Crystal; Symmetry; Functional; Plasma energy ħω_p [eV]; RMS Fermi velocity [×10⁵ m/s]; Resistivity–mean free path product (ρλ) [×10⁻¹⁶ Ω m²]; Lowest plasma frequency ωp [eV]; Plasma frequency along the direction where it is highest [eV]; ρ0λ along the best axis [×10⁻¹⁶ Ω m²]
Li2Ce2Ge3; Cmcm, #63; r2SCAN; 1.29; 2.26; 73.4; 0.85; 1.47; 56.3
Y3Rh7P2; Cmmm; r2SCAN; 3.23; 3.66; 18.6; 2.78; 3.81; 13.4
Mg5Cu6Zn; Immm, #71; r2SCAN; 7.17; 10.5; 10.5; 6.46; 7.51; 9.58
CaMgAuGa; C2/m, #12; r2SCAN; 4.04; 5.88; 19.1; 3.75; 4.37; 17.4
ordered ZrVGe0.5Si0.5; P4mm, #99; r2SCAN; 3.20; 3.93; 20.0; 2.07; 3.64; 15.6
La2MnRh3Sb4; P-4m2, #115; r2SCAN; 3.38; 4.72; 22.3; 1.83; 3.94; 16.8
Fe3Co4Pt; P4/mmm, #123; r2SCAN; 5.98; 5.48; 10.2; 5.85; 6.23; 9.75
ThNbC2; Pnma; r2SCAN; 2.83; 3.90; 25.3; 2.29; 3.35; 19.5